formula  symmetry  system  functional  remark  result
orthorhombic copper(II) tantalate  -  -  r²SCAN  -  cohesive energy with SOC 6.57 eV atom⁻¹
SrGa2P2  P6_3/mmc  -  TM  -  50th-percentile optical transition energy 3.683 eV
ZrNi7  P-6m2  -  MACE-MPA-0 (machine-learned potential)  -  atomic volume 12 Å³/atom
PdAl4Si  R-3m  -  r²SCAN  -  real dielectric function ε_1(633 nm) 3.2; ε_2 at 633 nm 14
ScSbSe2Te  Cm  two-dimensional crystal, 2 layers thick  rVV10  -  cleavage energy E_cl 0.5 J m-2
Ra2AmS6  P4_2/nmc  -  r2SCAN+rVV10  -  distance to the convex hull 17 meV per atom; cohesive energy 4.35 eV atom⁻¹; mass density 6.04 g cm⁻³; formation energy with SOC -1.659 eV atom⁻¹
Co2GeF8  P-1  -  r2SCAN+U  -  largest magnetic moment from the spin density integrated over an atomic sphere 2.63 μ_B
Cu4Zn2Al  I4/mmm  -  GGA-PBEsol  -  frequency of the lowest Γ-point optical mode (negative values denote imaginary frequencies) 53.68 1/cm; phonon-induced electrical resistivity parallel to the basal plane at 300 K 7.023 μΩ cm; ρ_ph(300 K) along c 5.651 μΩ cm; λ_ep 0.242; electronic mean free path at T = 300 K 18.27 nm
strontium chromate(VI) (SrCrO4)  P2_1/c  holes  HSE06 + spin-orbit coupling  The holes are so heavy that they may hop rather than move in bands, which the calculation assumes  thermoelectric power at 600 K and a carrier density of 1e+18 cm⁻³ 793 μV/K; thermoelectric power at 600 K and a carrier density of 1e+19 cm⁻³ 595 μV/K; thermoelectric power at 600 K and a carrier density of 1e+20 cm⁻³ 397 μV/K; thermoelectric power at 600 K and a carrier density of 1e+21 cm⁻³ 203 μV/K
Cu4HfTe4  I-42m  T = 600 K  r2SCAN+rVV10  -  lattice thermal conductivity κ_L in the a direction 1.8 W m-1 K-1; κ_ph ∥ b 1.8 W m-1 K-1; κ_ph ∥ c 1.5 W m-1 K-1
Cu (100) (Fm-3m) with a PtGe (001) (Pnma) overlayer, coincidence cell 4  -  -  r2SCAN+rVV10  -  ideal work of separation 2.66 J m-2; minimum interfacial distance 2.23 angstrom; work function of PtGe minus that of Cu 0.187 eV
Mg3PdAu4  P4/mmm  -  r²SCAN  -  mean imaginary part of the interband dielectric function from 800 to 2500 nm 36